Computed values

Crystal & Symmetry & Functional & Result \\
\hline
Zr2B & R-3m & r2SCAN & cell volume V (hexagonal axes, Z = 6) 306.0 Å³ \\
Al1 Co1 Ru1 Zr1 & F-43m & PBEsol & unit cell volume 228.8 Å³; number of atoms in the cell 16 \\
ordered Si0.5Sn0.25Ge0.25 & P-4m2 & MACE-MPA-0 (machine-learned potential) & cell volume V 98.18 Å³; number of atoms in the cell 4 \\
CaErNi4 & F-43m & PBE & cell volume V (24 atoms) 366.0 Å³ \\
Co1 La1 Mn1 P2 & I-4m2 & HSE06 & volume of the conventional unit cell (Z = 2) 155.2 Å³; volume per atom 15.53 Å³ \\
Ba2 O4 Ta1 & I4/mmm & r2SCAN & cell volume V (14 atoms) 224.1 Å³; volume per atom 16.01 Å³ \\
3C-aluminum nitride & - & PBEsol & unit-cell volume 83.84 Å³; number of atoms in the cell 8 \\
Li1 Rh2 Si1 & Fm-3m & SCAN & volume of the unit cell 186.0 Å³; number of atoms in the cell 16; volume per atom 11.62 Å³ \\
PdTe5 & Cmmm & r2SCAN & cell volume (Z = 2) 373.5 Å³ \\
hexagonal gadolinium oxide & P-3m1 & PET-OMat-S+D3(BJ) (machine-learned potential) & unit cell volume 70.59 Å³; number of atoms in the cell 5; volume per atom 14.12 Å³ \\
Mo3 Nb2 Ti1 & Amm2 & PBEsol & cell volume V 192.6 Å³; number of atoms in the cell 12 \\
Ni4P3S5 & R3 & r2SCAN & conventional cell volume (hexagonal axes) 520.2 Å³; number of formula units Z 3 \\